Simulation summary

Compound  Symmetry  System  Method  Remark  Result
Chevrel phase Mo6InS8  -  -  r2SCAN meta-GGA  -  electric field gradient Vzz at In -22.6 ×10²¹ V/m²; In quadrupolar asymmetry parameter ηQ 0.00; absolute value of eQV_zz/h at the indium nucleus 422 MHz; position of the highest-frequency peak in the indium NQR spectrum 70.3 MHz; electric field gradient Vzz at Mo 2.12 ×10²¹ V/m²; Mo quadrupolar asymmetry parameter ηQ 0.54
triclinic BaCuHg2F8 (barium copper mercury fluoride)  P-1  -  r2SCAN shifted to the HSE06 gap  -  RI at 589 nm (vibration direction 38° from b) 1.64; refractive index at 34° from [001] at a wavelength of 589 nm 1.67; real part of the refractive index at 589 nm with the electric field 23° off the a axis 1.69
triclinic Ba2NdMoO6 (barium neodymium molybdenum oxide)  P-1  -  r2SCAN+U  -  barium 5p occupation number per atom 5.9; barycentre of the filled part of the Ba 5p band referenced to the valence band edge Ev -12.40 eV; neodymium 5d occupation number per atom 1.3; barycentre of the filled part of the Nd 5d band referenced to the valence band edge Ev -3.79 eV; molybdenum 4d occupation number per atom 3.4; barycentre of the filled part of the Mo 4d band referenced to the valence band edge Ev -4.77 eV
glassy Zn0.4Si0.36B0.24O1.48  -  -  r2SCAN+rVV10  a learned potential made the glass  dens. 3.295 g/cm³; Young's modulus E 66.718 GPa; average cation CN 3.915; mean nearest-neighbour bond distance 1.743 Å; ΔE_form -2.394 eV/atom
monoclinic Hf2IrPdSi2 (hafnium iridium palladium silicide)  P21/c  2/2 SL  HISS  -  calculated bandgap 0.0 eV
chondrodite (Mg5Si2O8F2)  -  (10-2) facet, outermost layer Mg, subsurface F and O  r2SCAN meta-GGA  -  shift of the outer Mg atoms toward the vacuum, relative to the slab midplane -0.47 Å
monoclinic Mn2ZrF8·6H2O  C2/c  -  r2SCAN+U+rVV10  -  electric field gradient Vzz at Mn -4.16 ×10²¹ V/m²; Mn quadrupolar asymmetry parameter ηQ 0.91; absolute value of eQV_zz/h at the manganese nucleus 33.2 MHz; position of the highest-frequency peak in the manganese NQR spectrum 8.91 MHz; electric field gradient Vzz at Zr 5.63 ×10²¹ V/m²; Zr quadrupolar asymmetry parameter ηQ 0.29
triclinic CuAg3Si2Te6 (1-11)  P1  -  r2SCAN+rVV10  -  surface formation energy 0.4 J/m²
Pr2MoC2  P42/mnm  -  r2SCAN meta-GGA  -  imaginary part of the dielectric constant due to interband transitions at 3 eV 14; imaginary part of the dielectric constant due to interband transitions at 5 eV 9.9
monoclinic Cs2SrCrI6 (cesium strontium chromium iodide)  C2/m  -  r2SCAN+U+rVV10  -  conduction-band effective mass 3.10 m_0
monoclinic Mn-Au-In compound MnAu3In  P21/m  -  r2SCAN meta-GGA  -  absolute local spin moment on Mn including SOC 4.22 μ_B
hexagonal Hf3PtAl3Ge2 (hafnium platinum aluminum germanide)  P-62m  -  r2SCAN meta-GGA  -  DOS at the Fermi level (SOC included) 0.53 per eV per atom
orthorhombic Zn3PtIr2Y2La  Amm2  -  r2SCAN meta-GGA  -  electric field gradient Vzz at La 3.96 ×10²¹ V/m²; absolute value of eQV_zz/h at the lanthanum nucleus 19.7 MHz; position of the highest-frequency peak in the lanthanum NQR spectrum 4.11 MHz; electric field gradient Vzz at Y 3.19 ×10²¹ V/m²; Y quadrupolar asymmetry parameter ηQ 1
hexagonal CsHf3Sb5 (cesium hafnium antimonide)  P6/mmm  -  r2SCAN meta-GGA  -  magnetization M 0.0 Bohr magnetons per atom
tetragonal LiNi4O5 (lithium nickel oxide)  I4/m  wavelength: 633, thickness: 10  r2SCAN+U, from the optical spectrum  -  Drude plasma frequency 1.77 eV
tetragonal RbCoOsP2 (rubidium cobalt osmium phosphide)  I-4m2  -  r2SCAN meta-GGA  -  bare plasma frequency ωpl 2.61 eV; RMS Fermi velocity 4.11 ×10⁵ m/s; ρ0 × λ 31.1 ×10⁻¹⁶ Ω m²; ħω_p,min 0.86 eV; ħω_p (max) 3.14 eV; ρ0λ along the best axis 21.8 ×10⁻¹⁶ Ω m²